DFT results

Ga2Al2S2Te3Se (P1)
functional: MS1
electron band mass: 0.51 m0

Mg3Ga2S6 (No. 146)
functional: DFT (r2SCAN)
electron band mass: 0.40 m0

Cd5BeS3Te3 (No. 8), -2.4% biaxial strain in the (001) plane
functional: DFT (r2SCAN)
electron band mass: 0.15 m0

GaBr2 (C2/m), at 1.5 GPa
functional: hybrid DFT (HSE06)
electron band mass: 0.35 m0

Rb2PaF6 (No. 136)
functional: DFT (r2SCAN)
electron band mass: 0.68 m0

LaYTa2O8 (No. 5)
functional: mBJ
remark: doubtful
electron band mass: 3.36 m0

Hf2SnS2Se4 (No. 156), at 1 GPa
functional: HSE06+D3
electron band mass: 0.43 m0

Rb2KCrF6 (No. 87)
functional: r2SCAN+U
electron band mass: 8.40 m0

Li2NiSn3O8 (R-3m)
functional: r2SCAN+U
electron band mass: 0.38 m0

C15H12ClF2N3O3 (No. 2)
functional: r2SCAN+rVV10
electron band mass: 8.70 m0

Sr3CaSiGeO8 (No. 5)
functional: r2SCAN+D3(BJ)
electron band mass: 0.43 m0

Y3BiSe4F4 (No. 156)
functional: r2SCAN+D3(BJ)
electron band mass: 0.39 m0

ThRuH6 (R-3m)
functional: DFT (r2SCAN)
electron band mass: 0.81 m0

Mg2SbAs3 (No. 36)
functional: DFT-PBEsol
electron band mass: 0.36 m0

arsenic pentachloride (AsCl5) (No. 14)
functional: optPBE-vdW
electron band mass: 1.08 m0

orthorhombic zinc silicon nitride (No. 33), +3% shear strain between [001] and [100]
functional: hybrid DFT (HSE06)
electron band mass: 0.35 m0

cobalt metagermanate (CoGeO3) (No. 148)
functional: r2SCAN+U
electron band mass: 0.40 m0

CsSrNbSe4 (P21/m)
functional: r2SCAN+rVV10
electron band mass: 1.40 m0

InAl4PSb4 (No. 160)
functional: HLE16
remark: doubtful: the gap is so narrow that the bands may be inverted
electron band mass: 0.09 m0

Zn4As5P3 (No. 1)
functional: TASK
electron band mass: 0.53 m0

BaGd2Se4 (No. 62)
functional: r2SCAN+rVV10
electron band mass: 0.53 m0

Cs2NaYbCl6 (No. 225)
functional: TASK
electron band mass: 1.54 m0

NaHgIF2 (No. 11)
functional: r2SCAN+rVV10
electron band mass: 0.44 m0

NaTlGa2Te4 (No. 97)
functional: r2SCAN+rVV10
electron band mass: 0.24 m0